## PdPtNi2 (P4/mmm), same cell size and shape as FePtNi2
r2SCAN results
net magnetic moment μ: 0.58 μB/atom

## V2Cr4Ge3C3 (C2/c)
r2SCAN results
net magnetic moment μ: 0.00 μB/atom

## CuBe2Cl6 (C2/c)
r²SCAN+rVV10 results
net magnetic moment μ: 0.00 μB/atom

## SrRhBi (P21/c)
r²SCAN+rVV10 results
net magnetic moment μ: 0.00 μB/atom

## Sr2ZnAl7 (P4mm)
r2SCAN results
net magnetic moment μ: 0.00 μB/atom

## CaRhPtO6 (P312)
HSE06 results
net magnetic moment μ: 0.33 μB/atom

## Ag2CuPO4 (P-1)
r²SCAN+rVV10 results
net magnetic moment μ: 0.00 μB/atom

## Ba4In6O13 (Iba2)
HSE06 results
net magnetic moment μ: 0.00 μB/atom